orthorhombic ruthenium triiodide [#59] by r2SCAN+rVV10 with independent particles and HSE06's gap, where absorption reaches 1 per μm (remark: by direct transitions alone, 0.05 eV above the indirect gap) → E(α = 1 μm⁻¹) 1.08 eV
orthorhombic Hg2CdTe2S [#36] by r2SCAN with independent particles and HSE06's gap, where absorption reaches 1 per μm → E(α = 1 μm⁻¹) 0.82 eV